Computed values

crystal	space group	case	theory	remark	result
aluminum vanadate	P-1	N substitutional on O, site multiplicity 2, Wyckoff letter i, coordinates 0.16, 0.37, 0.67	r2SCAN with HSE06 band edges	further charges may be stable	zero-phonon line for electron capture in charge state 0 2.41 eV; lattice relaxation energy for electron capture by the 0 charge state 1.01 eV; mean energy of the phonons coupled to electron capture by a center of charge 0 79 meV; lower bound on the Huang–Rhys factor S for electron capture in charge state 0 12.7; classical electron capture barrier for charge state 0 0.49 eV; vertical emission energy for radiative electron capture by the 0 state 1.40 eV
potassium tetrathionate	Cc	S monovacancy, Wyckoff site 4a, x = 0.38, y = 0.14, z = 0.84	r2SCAN with HSE06 band edges	further charges may be stable	ZPL (h⁺ capture at q = -1) 3.64 eV; E_rel (h⁺ capture at q = -1) 2.30 eV; average phonon energy ⟨ħω⟩ for hole trapping at a defect of charge -1 35 meV; Huang–Rhys factor S (lower bound, hole capture, q = -1) 65.7; classical barrier height Eb for nonradiative h⁺ capture at q = -1 0.20 eV; emission maximum assuming radiative hole capture by a center of charge -1 1.35 eV
Li2Mg2(SO4)3	Pbcn	Cu substitutional on Mg	r2SCAN with HSE06 band edges	-	ZPL (h⁺ capture at q = -1) 3.89 eV; E_rel (h⁺ capture at q = -1) 1.49 eV; average phonon energy ⟨ħω⟩ for hole trapping at a defect of charge -1 63 meV; classical barrier height Eb for nonradiative h⁺ capture at q = -1 0.97 eV; emission maximum assuming radiative hole capture by a center of charge -1 2.40 eV; emission FWHM at 300 K for hole capture in charge state -1 0.79 eV
Zn4Se3S	R3m	S on Zn's site, site 3a at 0 0 0	r2SCAN with HSE06 band edges	-	zero-phonon line for electron capture in charge state -1 1.32 eV; lattice relaxation energy for electron capture by the -1 charge state 1.70 eV
LaSeF	P63/mmc	Zr on La's site	r2SCAN with HSE06 band edges	further charges may be stable	ZPL (h⁺ capture at q = 0) 2.26 eV; E_rel (h⁺ capture at q = 0) 0.60 eV; average phonon energy ⟨ħω⟩ for hole trapping at a defect of charge 0 24 meV; Huang–Rhys factor S (lower bound, hole capture, q = 0) 24.9; classical barrier height Eb for nonradiative h⁺ capture at q = 0 1.14 eV; emission maximum assuming radiative hole capture by a center of charge 0 1.66 eV
CaGe4O9	C2	Ca vacancy	r2SCAN with HSE06 band edges	-	zero-phonon line for electron capture in charge state -1 3.19 eV; lattice relaxation energy for electron capture by the -1 charge state 1.36 eV; mean energy of the phonons coupled to electron capture by a center of charge -1 61 meV; lower bound on the Huang–Rhys factor S for electron capture in charge state -1 22.4; classical electron capture barrier for charge state -1 0.62 eV; vertical emission energy for radiative electron capture by the -1 state 1.83 eV
rhombohedral samarium oxyfluoride	-	S substitutional on F	r2SCAN with HSE06 band edges	further charges may be stable	zero-phonon line for electron capture in charge state 0 4.24 eV; lattice relaxation energy for electron capture by the 0 charge state 1.20 eV; mean energy of the phonons coupled to electron capture by a center of charge 0 48 meV; lower bound on the Huang–Rhys factor S for electron capture in charge state 0 24.9; classical electron capture barrier for charge state 0 1.92 eV; vertical emission energy for radiative electron capture by the 0 state 3.04 eV
Hf3GeO8	I-42m	Al on Ge's site	r2SCAN with HSE06 band edges	-	zero-phonon line for electron capture in charge state 0 5.49 eV; lattice relaxation energy for electron capture by the 0 charge state 1.74 eV; mean energy of the phonons coupled to electron capture by a center of charge 0 49 meV; lower bound on the Huang–Rhys factor S for electron capture in charge state 0 35.3; classical electron capture barrier for charge state 0 2.01 eV; vertical emission energy for radiative electron capture by the 0 state 3.75 eV
ordered Mg0.5Cd0.5Te	P3m1	Cd self-interstitial	r2SCAN+rVV10 with HSE06 band edges	further charges may be stable	ZPL (h⁺ capture at q = 0) 1.28 eV; E_rel (h⁺ capture at q = 0) 0.29 eV; average phonon energy ⟨ħω⟩ for hole trapping at a defect of charge 0 19 meV; Huang–Rhys factor S (lower bound, hole capture, q = 0) 14.8; classical barrier height Eb for nonradiative h⁺ capture at q = 0 0.86 eV; emission maximum assuming radiative hole capture by a center of charge 0 1.00 eV
double perovskite Sr2NdTaO6	-	La substitutional on Sr	r2SCAN with HSE06 band edges	further charges may be stable	ZPL (h⁺ capture at q = 0) 4.84 eV; E_rel (h⁺ capture at q = 0) 0.85 eV; average phonon energy ⟨ħω⟩ for hole trapping at a defect of charge 0 70 meV; Huang–Rhys factor S (lower bound, hole capture, q = 0) 12.2; classical barrier height Eb for nonradiative h⁺ capture at q = 0 4.66 eV; emission maximum assuming radiative hole capture by a center of charge 0 3.99 eV
tetragonal perovskite strontium stannate	-	Sr on the Sn site	r2SCAN with HSE06 band edges	further charges may be stable	zero-phonon line for electron capture in charge state -1 1.91 eV; lattice relaxation energy for electron capture by the -1 charge state 1.38 eV; mean energy of the phonons coupled to electron capture by a center of charge -1 52 meV; lower bound on the Huang–Rhys factor S for electron capture in charge state -1 26.4; classical electron capture barrier for charge state -1 0.05 eV
MgZn2Te3	Cc	Te monovacancy, Wyckoff site 4a, x = 0.37, y = 0.24, z = 0.63	r2SCAN+rVV10 with HSE06 band edges	further charges may be stable	ZPL (h⁺ capture at q = +1) 1.42 eV; E_rel (h⁺ capture at q = +1) 1.04 eV; average phonon energy ⟨ħω⟩ for hole trapping at a defect of charge +1 14 meV; Huang–Rhys factor S (lower bound, hole capture, q = +1) 72.3; classical barrier height Eb for nonradiative h⁺ capture at q = +1 0.03 eV
cesium hexafluorozirconate	P-3m1	Al substitutional on Zr	r2SCAN with HSE06 band edges	further charges may be stable	zero-phonon line for electron capture in charge state 0 5.32 eV; lattice relaxation energy for electron capture by the 0 charge state 2.52 eV; mean energy of the phonons coupled to electron capture by a center of charge 0 56 meV; lower bound on the Huang–Rhys factor S for electron capture in charge state 0 45.4; classical electron capture barrier for charge state 0 0.78 eV; vertical emission energy for radiative electron capture by the 0 state 2.80 eV
rutile tin dioxide	-	Au substitutional on Sn	DD-RSH-CAM	further charges may be stable	ZPL (h⁺ capture at q = 0) 2.51 eV; E_rel (h⁺ capture at q = 0) 1.25 eV; average phonon energy ⟨ħω⟩ for hole trapping at a defect of charge 0 62 meV; Huang–Rhys factor S (lower bound, hole capture, q = 0) 20.1; classical barrier height Eb for nonradiative h⁺ capture at q = 0 0.32 eV; emission maximum assuming radiative hole capture by a center of charge 0 1.26 eV
SrCa(CO3)2	Pmc21	O self-interstitial	r2SCAN with HSE06 band edges	-	zero-phonon line for electron capture in charge state -1 4.10 eV; lattice relaxation energy for electron capture by the -1 charge state 1.53 eV; mean energy of the phonons coupled to electron capture by a center of charge -1 78 meV; lower bound on the Huang–Rhys factor S for electron capture in charge state -1 19.6; classical electron capture barrier for charge state -1 1.08 eV; vertical emission energy for radiative electron capture by the -1 state 2.57 eV
Ba2TiS4	Pnma	La on Ba's site, site 4c at 0.02 0.25 0.17	r2SCAN+rVV10 with HSE06 band edges	further charges may be stable	ZPL (h⁺ capture at q = 0) 2.48 eV; E_rel (h⁺ capture at q = 0) 0.45 eV; average phonon energy ⟨ħω⟩ for hole trapping at a defect of charge 0 33 meV; Huang–Rhys factor S (lower bound, hole capture, q = 0) 13.8; classical barrier height Eb for nonradiative h⁺ capture at q = 0 2.31 eV; emission maximum assuming radiative hole capture by a center of charge 0 2.03 eV